{"compound": "Hf2BiS", "space_group": "P-6m2", "method": "r²SCAN", "unit-cell volume [Å³]": 82.48, "number of formula units Z": 1}
{"compound": "Na2NiRh2S6", "space_group": "C2/m", "method": "r²SCAN", "unit-cell volume (22 atoms) [Å³]": 411.4}
{"compound": "Co3Ag3O4", "space_group": "R-3m", "method": "PBEsol", "remark": "not the ground state; doubtful", "unit-cell volume (hexagonal axes, 30 atoms) [Å³]": 411.0, "volume per atom [Å³]": 13.70}
{"compound": "tetragonal TiTaC₂", "space_group": "P4/mmm", "method": "PBEsol", "unit-cell volume (Z = 1) [Å³]": 41.98}
{"compound": "orthorhombic In₂Sb₂SeSTe₄", "space_group": "Imm2", "method": "PET-OMat-S (machine-learned potential)", "unit-cell volume [Å³]": 589.1, "number of formula units Z": 2}
{"compound": "trigonal Cu₂GaAlO₄", "space_group": "P3̄m1", "method": "optB88-vdW", "unit-cell volume [Å³]": 85.67, "number of formula units Z": 1}
{"compound": "tetragonal In₂Y₆Ga₃Si", "space_group": "I4mm", "method": "r²SCAN", "unit-cell volume [Å³]": 569.9, "number of atoms in the cell": 24}
{"compound": "ZnCdSe2", "space_group": "Cmmm", "method": "PBEsol", "unit-cell volume (16 atoms) [Å³]": 423.7, "volume per atom [Å³]": 26.48}
{"compound": "trigonal Al₈P₄As₃Sb", "space_group": "P3m1", "method": "r²SCAN", "unit-cell volume (16 atoms) [Å³]": 358.1, "volume per atom [Å³]": 22.38}
{"compound": "Zn2As2O7", "space_group": "C2/c", "method": "PBEsol", "unit-cell volume (44 atoms) [Å³]": 547.2}
{"compound": "hexagonal TmHg₆Tl", "space_group": "P6̄m2", "method": "r²SCAN", "unit-cell volume (Z = 1) [Å³]": 196.5, "volume per atom [Å³]": 24.56}
{"compound": "Hf2TiSSe5", "space_group": "Cm", "method": "r2SCAN+D3(BJ)-ATM", "unit-cell volume (Z = 2) [Å³]": 431.0, "volume per atom [Å³]": 23.94}
{"compound": "tetragonal Be₂Mg₂SeTe₃", "space_group": "P4̄m2", "method": "HSE06", "unit-cell volume [Å³]": 208.2, "number of atoms in the cell": 8, "volume per atom [Å³]": 26.02}
{"compound": "chalcopyrite AgAlS₂", "method": "PBEsol", "unit-cell volume (Z = 4) [Å³]": 331.0}
{"compound": "tetragonal Rb₂FeF₅", "space_group": "P4/mmm", "method": "PET-OMat-S (machine-learned potential)", "unit-cell volume (8 atoms) [Å³]": 162.0}
{"compound": "zinc-blende InSb", "method": "WC", "unit-cell volume (Z = 4) [Å³]": 276.7}
{"compound": "Ce2O3", "space_group": "P-3m1", "method": "TM", "unit-cell volume [Å³]": 75.46, "number of formula units Z": 1}
{"compound": "tetragonal SrMg₂PtGe", "space_group": "I4mm", "method": "PBEsol", "unit-cell volume [Å³]": 221.4, "number of atoms in the cell": 10}
{"compound": "tetragonal HfNi₄S₄", "space_group": "I4̄2m", "method": "HSE06", "unit-cell volume (Z = 2) [Å³]": 295.7}
{"compound": "orthorhombic Ti₃TaN₅", "space_group": "Cmmm", "method": "r²SCAN", "unit-cell volume [Å³]": 377.6, "number of atoms in the cell": 36}
{"compound": "tetragonal LaMg₂Cu₂", "space_group": "I4/mmm", "method": "r²SCAN", "unit-cell volume [Å³]": 210.6, "number of formula units Z": 2, "volume per atom [Å³]": 21.06}
{"compound": "orthorhombic Hf₂ZrMoN₄", "space_group": "Pmmm", "method": "r2SCAN+D3(BJ)", "unit-cell volume (8 atoms) [Å³]": 89.99}
{"compound": "trigonal NaCaLaCl₆", "space_group": "P3", "method": "WC", "unit-cell volume [Å³]": 206.8, "number of formula units Z": 1, "volume per atom [Å³]": 22.98}
{"compound": "rhombohedral Rb₂InBiI₆", "space_group": "R3̄", "method": "PBEsol", "unit-cell volume (hexagonal axes, Z = 3) [Å³]": 1391}